Calculated properties

Formula  Space group  Functional  Remark  Result
non-crystalline HfAlSrOxNy (Hf:Al:Sr = 53:34:13, O:N = 54:46)  -  r2SCAN+rVV10  a learned potential made the glass  mass density ρ_m 7.092 g/cm^3; Young's modulus (Y) 138.002 GPa; mean number of nearest neighbours around a cation 5.260; avg. bond length 2.131 angstrom; formation energy E_f -2.548 eV atom⁻¹
Hf3MoZn2  P-3m1  r²SCAN  -  shear modulus μ 58 GPa; Young's modulus (Y) 153 GPa
Ti3WGeSi7  P2  r²SCAN  -  cell parameter a 4.761 angstrom; b-axis lattice constant 8.263 angstrom; cell length c 4.880 angstrom
Ag2ThF6  Immm  r2SCAN shifted to the HSE06 gap  -  lowest photon energy with direct absorption coefficient α_dir ≥ 1 μm⁻¹ 5.38 eV; theoretical energy difference ΔE (absorption onset minus band gap) 1.09 eV; lowest photon energy with direct absorption coefficient α_dir ≥ 10 μm⁻¹ 6.85 eV; direct-transition absorption coefficient α(589 nm) 0.00 per μm; ideal solar cell efficiency for a 0.5 μm thick absorber with direct absorption only 0.0 %